Computed values

[r2SCAN meta-GGA] vasilite (Pd₁₆S₇): volume of the conventional unit cell (Z = 2) = 725.9 Å³, volume per atom = 15.78 Å³
[DFT (PBEsol)] monoclinic Ge₃Sn₃Se₄Te₂ in C2/m, #12: volume of the conventional unit cell (Z = 2) = 616.5 Å³
[DFT (PBE)] Rb2TeI6 in Fm-3m: volume of the conventional unit cell = 1695 Å³, number of atoms in the cell = 36
[DFT (PBEsol)] anatase-type IrO₂: volume of the conventional unit cell = 145.8 Å³, number of atoms in the cell = 12
[DFT-LDA] hexagonal Nb₄InGaC₂ in P6̄m2, #187: volume of the conventional unit cell = 117.6 Å³, number of formula units Z = 1
[r²SCAN+D4] zincblende AlN: volume of the conventional unit cell = 82.63 Å³, number of atoms in the cell = 8, volume per atom = 10.33 Å³
[r²SCAN+U+rVV10] Ni2CrCl6 in C2/m: volume of the conventional unit cell = 374.4 Å³, number of formula units Z = 2
[r²SCAN+rVV10] orthorhombic KNaGa₂Sb₈ in Pmn2₁, #31: volume of the conventional unit cell = 751.9 Å³, number of formula units Z = 2, volume per atom = 31.33 Å³
[r2SCAN meta-GGA] rhombohedral Cs₂LiAl₃F₁₂ in R3̄m, #166: volume of the conventional unit cell (hexagonal axes) = 736.6 Å³, number of formula units Z = 3
[r2SCAN meta-GGA] TiWGe in Pnma: volume of the conventional unit cell (Z = 4) = 189.7 Å³
[r²SCAN+rVV10] monoclinic K₂TlNpBr₆ in P2₁/c, #14: volume of the conventional unit cell = 714.4 Å³, number of formula units Z = 2
[r2SCAN meta-GGA] Sr2Sc7Hf2In3C2O2N in P4mm: volume of the conventional unit cell (19 atoms) = 365.2 Å³